Calculated properties

1. hexagonal ZrTi5Ga3 (space group P63/mcm): r2SCAN meta-GGA intraband plasma frequency 2.47 eV, Fermi velocity v_F (rms) 2.36 ×10⁵ m/s, λ × ρ_0 20.8 ×10⁻¹⁶ Ω m², ħω_p,min 1.60 eV, largest principal plasma frequency 3.64 eV, ρλ product along the best axis 10.4 ×10⁻¹⁶ Ω m²
2. Ni2Ru4Pt3 (space group C2/m): r2SCAN meta-GGA intraband plasma frequency 4.01 eV, Fermi velocity v_F (rms) 3.16 ×10⁵ m/s, λ × ρ_0 10.7 ×10⁻¹⁶ Ω m², ħω_p,min 3.02 eV, largest principal plasma frequency 4.61 eV, ρλ product along the best axis 8.74 ×10⁻¹⁶ Ω m²
3. monoclinic Ca4Ni3C4N (space group C2/m): r2SCAN meta-GGA intraband plasma frequency 1.56 eV, Fermi velocity v_F (rms) 2.27 ×10⁵ m/s, λ × ρ_0 51.6 ×10⁻¹⁶ Ω m², ħω_p,min 1.09 eV, largest principal plasma frequency 2.06 eV, ρλ product along the best axis 31.6 ×10⁻¹⁶ Ω m²
4. tetragonal Sc4Ru5Al (space group P4/mmm): r2SCAN meta-GGA intraband plasma frequency 6.03 eV, Fermi velocity v_F (rms) 5.13 ×10⁵ m/s, λ × ρ_0 8.36 ×10⁻¹⁶ Ω m², ħω_p,min 4.73 eV, largest principal plasma frequency 6.58 eV, ρλ product along the best axis 7.16 ×10⁻¹⁶ Ω m²
5. hexagonal SrRh6Ge4 (space group P-6m2): r2SCAN meta-GGA intraband plasma frequency 3.09 eV, Fermi velocity v_F (rms) 3.92 ×10⁵ m/s, λ × ρ_0 22.2 ×10⁻¹⁶ Ω m², ħω_p,min 2.97 eV, largest principal plasma frequency 3.32 eV, ρλ product along the best axis 20.3 ×10⁻¹⁶ Ω m²
6. orthorhombic Ta3Mo2B6 (space group Cmmm): r2SCAN meta-GGA intraband plasma frequency 5.19 eV, Fermi velocity v_F (rms) 5.41 ×10⁵ m/s, λ × ρ_0 11.0 ×10⁻¹⁶ Ω m², ħω_p,min 4.29 eV, largest principal plasma frequency 5.76 eV, ρλ product along the best axis 9.48 ×10⁻¹⁶ Ω m²
7. CrFeNi2 (space group P4/mmm): r2SCAN meta-GGA intraband plasma frequency 3.36 eV, Fermi velocity v_F (rms) 3.25 ×10⁵ m/s, λ × ρ_0 17.6 ×10⁻¹⁶ Ω m², ħω_p,min 3.25 eV, largest principal plasma frequency 3.59 eV, ρλ product along the best axis 14.9 ×10⁻¹⁶ Ω m²
8. Y2Ni2Al3 (space group C2/m): r2SCAN meta-GGA intraband plasma frequency 3.77 eV, Fermi velocity v_F (rms) 4.00 ×10⁵ m/s, λ × ρ_0 15.8 ×10⁻¹⁶ Ω m², ħω_p,min 2.94 eV, largest principal plasma frequency 4.51 eV, ρλ product along the best axis 12.1 ×10⁻¹⁶ Ω m²
9. orthorhombic Ag5AuGa2 (space group Immm): r2SCAN meta-GGA intraband plasma frequency 7.20 eV, Fermi velocity v_F (rms) 11.2 ×10⁵ m/s, λ × ρ_0 11.2 ×10⁻¹⁶ Ω m², ħω_p,min 6.66 eV, largest principal plasma frequency 7.52 eV, ρλ product along the best axis 10.5 ×10⁻¹⁶ Ω m²
10. HfNbRu2 (space group P4/mmm): r2SCAN meta-GGA intraband plasma frequency 5.09 eV, Fermi velocity v_F (rms) 4.40 ×10⁵ m/s, λ × ρ_0 9.54 ×10⁻¹⁶ Ω m², ħω_p,min 4.90 eV, largest principal plasma frequency 5.46 eV, ρλ product along the best axis 8.62 ×10⁻¹⁶ Ω m²
11. tetragonal Ni12AlAs3 (space group P4/mmm): r2SCAN meta-GGA intraband plasma frequency 2.64 eV, Fermi velocity v_F (rms) 2.25 ×10⁵ m/s, λ × ρ_0 17.3 ×10⁻¹⁶ Ω m², ħω_p,min 1.96 eV, largest principal plasma frequency 2.93 eV, ρλ product along the best axis 14.0 ×10⁻¹⁶ Ω m²
12. Ba2Pd6BiSb (space group C2/m): r2SCAN+rVV10 intraband plasma frequency 2.77 eV, Fermi velocity v_F (rms) 4.11 ×10⁵ m/s, λ × ρ_0 29.2 ×10⁻¹⁶ Ω m², ħω_p,min 2.59 eV, largest principal plasma frequency 2.97 eV, ρλ product along the best axis 27.6 ×10⁻¹⁶ Ω m²
13. cubic YZrNi4 (space group F-43m): r2SCAN meta-GGA intraband plasma frequency 3.36 eV, Fermi velocity v_F (rms) 2.85 ×10⁵ m/s, λ × ρ_0 13.4 ×10⁻¹⁶ Ω m²
14. Ca2ScAg2 (space group P4/mbm): r2SCAN meta-GGA intraband plasma frequency 2.56 eV, Fermi velocity v_F (rms) 3.31 ×10⁵ m/s, λ × ρ_0 27.4 ×10⁻¹⁶ Ω m², ħω_p,min 2.14 eV, largest principal plasma frequency 3.24 eV, ρλ product along the best axis 18.7 ×10⁻¹⁶ Ω m²
15. hexagonal Sr4Ag9In13 (space group P-6m2): r2SCAN meta-GGA intraband plasma frequency 3.73 eV, Fermi velocity v_F (rms) 5.62 ×10⁵ m/s, λ × ρ_0 21.1 ×10⁻¹⁶ Ω m², ħω_p,min 2.91 eV, largest principal plasma frequency 4.98 eV, ρλ product along the best axis 12.4 ×10⁻¹⁶ Ω m²
16. tetragonal ordered Sr0.8Ca0.2Au (space group P4/mmm): r2SCAN meta-GGA intraband plasma frequency 5.62 eV, Fermi velocity v_F (rms) 6.93 ×10⁵ m/s, λ × ρ_0 11.8 ×10⁻¹⁶ Ω m², ħω_p,min 5.59 eV, largest principal plasma frequency 5.63 eV, ρλ product along the best axis 11.4 ×10⁻¹⁶ Ω m²
17. hexagonal Hf3Zr3AlBi2 (space group P-62m): r2SCAN meta-GGA intraband plasma frequency 1.48 eV, Fermi velocity v_F (rms) 3.24 ×10⁵ m/s, λ × ρ_0 73.5 ×10⁻¹⁶ Ω m², ħω_p,min 0.92 eV, largest principal plasma frequency 2.22 eV, ρλ product along the best axis 32.2 ×10⁻¹⁶ Ω m²
18. orthorhombic ZrMoP (space group Pnma): r2SCAN meta-GGA intraband plasma frequency 3.99 eV, Fermi velocity v_F (rms) 3.55 ×10⁵ m/s, λ × ρ_0 12.0 ×10⁻¹⁶ Ω m², ħω_p,min 3.07 eV, largest principal plasma frequency 4.88 eV, ρλ product along the best axis 8.78 ×10⁻¹⁶ Ω m²
19. cubic Cr21Fe2C6 (space group Fm-3m): r2SCAN meta-GGA intraband plasma frequency 1.46 eV, Fermi velocity v_F (rms) 1.17 ×10⁵ m/s, λ × ρ_0 30.9 ×10⁻¹⁶ Ω m², transport spin polarization P_t 19 %
20. Sc3Ru3SiAs2 (space group P-62m): r2SCAN meta-GGA intraband plasma frequency 3.73 eV, Fermi velocity v_F (rms) 5.86 ×10⁵ m/s, λ × ρ_0 21.6 ×10⁻¹⁶ Ω m², ħω_p,min 1.06 eV, largest principal plasma frequency 6.29 eV, ρλ product along the best axis 7.84 ×10⁻¹⁶ Ω m²
21. tetragonal CaNiIrP2 (space group I-4m2): r2SCAN meta-GGA intraband plasma frequency 3.46 eV, Fermi velocity v_F (rms) 3.37 ×10⁵ m/s, λ × ρ_0 16.3 ×10⁻¹⁶ Ω m², ħω_p,min 3.04 eV, largest principal plasma frequency 4.18 eV, ρλ product along the best axis 11.6 ×10⁻¹⁶ Ω m²
22. hexagonal Pt3CrO8 (space group P63mc): r2SCAN meta-GGA intraband plasma frequency 0.38 eV, Fermi velocity v_F (rms) 0.81 ×10⁵ m/s, λ × ρ_0 321 ×10⁻¹⁶ Ω m², ħω_p,min 0.24 eV, largest principal plasma frequency 0.43 eV, ρλ product along the best axis 268 ×10⁻¹⁶ Ω m²
23. orthorhombic Ag2FeO4 (space group Fddd): r2SCAN+U intraband plasma frequency 0.96 eV, Fermi velocity v_F (rms) 1.56 ×10⁵ m/s, λ × ρ_0 93.3 ×10⁻¹⁶ Ω m², ħω_p,min 0.64 eV, largest principal plasma frequency 1.34 eV, ρλ product along the best axis 50.1 ×10⁻¹⁶ Ω m²
24. K2US3 (space group C2/m): r2SCAN+rVV10 intraband plasma frequency 0.34 eV, Fermi velocity v_F (rms) 1.16 ×10⁵ m/s, λ × ρ_0 519 ×10⁻¹⁶ Ω m², ħω_p,min 0.07 eV, largest principal plasma frequency 0.43 eV, ρλ product along the best axis 325 ×10⁻¹⁶ Ω m²